Computed values

bismuth scandium selenide BiScSe3 in P21/m, no. 11 by rev-vdW-DF2 -> conventional cell volume 273.4 Å³, number of formula units Z 2
Sc-Pt compound ScPt2 in Immm, no. 71 by DFT-r2SCAN -> unit cell volume 99.42 Å³, number of atoms in the cell 6, volume per atom 16.57 Å³
thallium titanium telluride Tl3TiTe5 in P63/mcm, no. 193 by r2SCAN+rVV10 -> unit cell volume (18 atoms) 561.8 Å³
CeHfGe2O8 in I-4m2 by DFT-r2SCAN -> volume of the conventional unit cell 301.0 Å³, number of atoms in the cell 24, volume per atom 12.54 Å³
Ir-Ni-Cu-Al compound IrNi2CuAl2 in P-4m2, no. 115 by MACE-MPA-0 (machine-learned potential) -> unit-cell volume (6 atoms) 92.85 Å³
aluminum tungsten oxide AlWO5 in P-421m, no. 113 by r2SCAN+rVV10 -> unit cell volume (Z = 8) 640.1 Å³
rocksalt cadmium(II) sulfide in Fm-3m, no. 225 by PBE+D3 -> cell volume V 161.6 Å³, number of formula units Z 4
BaCu4As2 in R-3m by PET-OMAD-S (machine-learned potential) -> conventional cell volume (hexagonal axes) 365.3 Å³, number of atoms in the cell 21
aluminum gallium antimonide AlGa3Sb4 in P-43m, no. 215 by SevenNet-l3i5 (machine-learned potential) -> volume of the conventional unit cell 237.6 Å³, number of atoms in the cell 8
Sc4TeS5 in C2/m by DFT-r2SCAN -> unit-cell volume (20 atoms) 469.6 Å³, volume per atom 23.48 Å³
hafnium titanium selenide Hf2TiSe6 in P-3m1, no. 164 by HSE06+D3(BJ) -> conventional cell volume (Z = 1) 203.2 Å³, volume per atom 22.58 Å³
gallium aluminum antimonide Ga5Al3Sb8 in Amm2, no. 38 by DFT-r2SCAN -> conventional cell volume (32 atoms) 930.5 Å³
Ru-Co-Pd-Ni compound RuCoPdNi in Pmmm, no. 47 by DFT-PBE -> unit cell volume 51.89 Å³, number of atoms in the cell 4, volume per atom 12.97 Å³
Cd4S3Se in R3m by PET-OMAD-S (machine-learned potential) -> unit cell volume (hexagonal axes, 24 atoms) 613.2 Å³
cesium thulium mercury sulfide CsTmHgS3 in Cmcm, no. 63 by r2SCAN+rVV10 -> volume of the unit cell 659.5 Å³, number of formula units Z 4, volume per atom 27.48 Å³
platinum boride Pt2B in Pnnm, no. 58 by MS-B86bl -> cell volume (6 atoms) 77.38 Å³
BaHg2In6 in P4/mmm by DFT-PBEsol -> unit cell volume (9 atoms) 244.0 Å³
TiNbZr4Zn6 in I4/mmm by SevenNet-l3i5 (machine-learned potential) (remark: doubtful: it relaxed to a cell whose proportions differ from the given one's by over 8%) -> cell volume 428.3 Å³, number of formula units Z 2, volume per atom 17.84 Å³
cesium potassium bismuth fluoride CsK2BiF6 in R3, no. 146 by DFT-r2SCAN -> unit cell volume (hexagonal axes, Z = 3) 637.4 Å³
hafnium aluminum phosphide Hf6AlP2 in P21/c, no. 14 by r2SCAN+rVV10 -> unit-cell volume (36 atoms) 656.6 Å³, volume per atom 18.24 Å³
KNa2VO4 in Pmn21 by DFT-PBE -> conventional cell volume 265.6 Å³, number of formula units Z 2
Au-Cu-Ag compound Au2CuAg5 in I4/mmm, no. 139 by DFT-r2SCAN -> unit cell volume 266.6 Å³, number of atoms in the cell 16
MgZn4O5 in I-4m2 by rigid-ion Morse (force field) -> unit-cell volume 234.9 Å³, number of formula units Z 2
SnSb4Se5S2 in P-3m1, no. 164 by r2SCAN+rVV10 -> cell volume 315.0 Å³, number of formula units Z 1
Sr3MgO4 in Pm-3m by MACE-MPA-0 (machine-learned potential) -> unit cell volume 128.7 Å³, number of atoms in the cell 8, volume per atom 16.09 Å³
niobium beryllium carbide Nb4BeC2 in C2/m, no. 12 by DFT-r2SCAN -> unit cell volume 187.7 Å³, number of formula units Z 2
Si2SnGe in P-4m2, no. 115 by GFN1-xTB (tight binding) -> unit cell volume (4 atoms) 99.76 Å³
FeCoAl2 in P4/mmm by DFT-r2SCAN -> unit cell volume (4 atoms) 47.80 Å³
silver cadmium bismuth oxide Ag3Cd2BiO6 in C2/m, no. 12 by MACE-MPA-0 (machine-learned potential) -> unit cell volume (Z = 2) 399.6 Å³, volume per atom 16.65 Å³
Ba3V4Ag3 in P-1 by DFT-r2SCAN -> unit cell volume (80 atoms) 2226 Å³
Nb-Ni-Ga compound NbNi2Ga in P4/mmm, no. 123 by vdW-DF-cx -> unit cell volume 52.00 Å³, number of formula units Z 1
Ta-Ni-Al compound TaNiAl2 in I-4m2, no. 119 by DFT-PBE -> cell volume V (8 atoms) 118.5 Å³